Computed values

| Crystal | Symmetry | Functional | Result |
|---|---|---|---|
| Mg3 Pd3 Zn2 | R3m, No. 160 | r2SCAN+rVV10 | average surface energy γ_avg of the Wulff particle 1.352 J m-2; flatness of the crystal's equilibrium form 1.02; equilibrium crystal shape (ECS) elongation 1; Wadell sphericity of the Wulff polyhedron 0.96; E_form (5 nm NP) -0.367 eV per atom |
| Ga2 Ge1 Rb1 | I4/mmm, No. 139 | r2SCAN+rVV10 | average surface energy γ_avg of the Wulff particle 0.43 J m-2; percentage of total facet area from the dominant form in the equilibrium morphology 39 %; flatness of the crystal's equilibrium form 1.24; equilibrium crystal shape (ECS) elongation 1; Wadell sphericity of the Wulff polyhedron 0.94; E_form (5 nm NP) 0.024 eV per atom |
| Bi2 Mg1 O4 | P4_2/mbc, No. 135 | r2SCAN+rVV10 | average surface energy γ_avg of the Wulff particle 0.69 J m-2; percentage of total facet area from the dominant form in the equilibrium morphology 59 %; flatness of the crystal's equilibrium form 1; equilibrium crystal shape (ECS) elongation 1.48; Wadell sphericity of the Wulff polyhedron 0.89; E_form (5 nm NP) -1.711 eV per atom |
| Cu1 O3 Ta1 | R-3, No. 148 | r2SCAN+U | average surface energy γ_avg of the Wulff particle 0.47 J m-2; percentage of total facet area from the dominant form in the equilibrium morphology 53 %; flatness of the crystal's equilibrium form 3.396; equilibrium crystal shape (ECS) elongation 1; Wadell sphericity of the Wulff polyhedron 0.74; E_form (5 nm NP) -2.251 eV per atom |
| Sb1 Te2 | P2_1/m, No. 11 | r2SCAN+D4 | average surface energy γ_avg of the Wulff particle 0.21 J m-2; percentage of total facet area from the dominant form in the equilibrium morphology 33 %; flatness of the crystal's equilibrium form 1.57; equilibrium crystal shape (ECS) elongation 1.13; Wadell sphericity of the Wulff polyhedron 0.88; E_form (5 nm NP) 0.011 eV per atom |